DFT results

According to r2SCAN+rVV10, amorphous Sn56Ga23In21 oxide (remark: a learned potential made the glass) has a harmonic heat capacity (100 K) of 0.163 J/(g K), a harmonic heat capacity (150 K) of 0.244 J/(g K), a harmonic heat capacity (200 K) of 0.306 J/(g K), a harmonic heat capacity (250 K) of 0.353 J/(g K), a harmonic heat capacity (300 K) of 0.388 J/(g K) and a harmonic heat capacity (400 K) of 0.433 J/(g K).
At the r2SCAN+rVV10 level, amorphous Sb55Te35Se10 (remark: a learned potential made the glass) shows a harmonic heat capacity (100 K) of 0.174 J/(g K), a harmonic heat capacity (150 K) of 0.191 J/(g K), a harmonic heat capacity (200 K) of 0.198 J/(g K), a harmonic heat capacity (250 K) of 0.202 J/(g K), a harmonic heat capacity (300 K) of 0.204 J/(g K) and a harmonic heat capacity (400 K) of 0.206 J/(g K).
According to r2SCAN+rVV10, non-crystalline B-Si-C (34 at.% Si and 22 at.% C, balance B, 2.098 g/cc) (remark: a learned potential made the glass; the alloy has partly unmixed) has a harmonic heat capacity (500 K) of 1.20 J/(g K) and a harmonic heat capacity (600 K) of 1.27 J/(g K).
According to r2SCAN+rVV10, non-crystalline aluminum hafnium oxynitride (Al0.73Hf0.27O1.251N0.256) (remark: a learned potential made the glass) has a harmonic heat capacity (500 K) of 0.581 J/(g K) and a harmonic heat capacity (600 K) of 0.609 J/(g K).
According to r2SCAN+rVV10, non-crystalline silicon calcium oxynitride (Si0.86Ca0.14O1.24N0.413) (remark: a learned potential made the glass) has a harmonic heat capacity (500 K) of 0.945 J/(g K) and a harmonic heat capacity (600 K) of 1.01 J/(g K).
According to r2SCAN+rVV10, amorphous Zn65Mg21Ga7W7 oxide (remark: a learned potential made the glass) has a harmonic heat capacity (100 K) of 0.225 J/(g K), a harmonic heat capacity (150 K) of 0.327 J/(g K), a harmonic heat capacity (200 K) of 0.405 J/(g K), a harmonic heat capacity (250 K) of 0.462 J/(g K), a harmonic heat capacity (300 K) of 0.503 J/(g K) and a harmonic heat capacity (400 K) of 0.554 J/(g K).
According to r2SCAN+rVV10, amorphous Ge44Se28Te28 (remark: a learned potential made the glass) has a harmonic heat capacity (500 K) of 0.274 J/(g K) and a harmonic heat capacity (600 K) of 0.275 J/(g K).
At the r2SCAN+rVV10 level, non-crystalline Hf0.35Ti0.34Sc0.31O1.85 (remark: a learned potential made the glass) shows a harmonic heat capacity (500 K) of 0.517 J/(g K) and a harmonic heat capacity (600 K) of 0.535 J/(g K).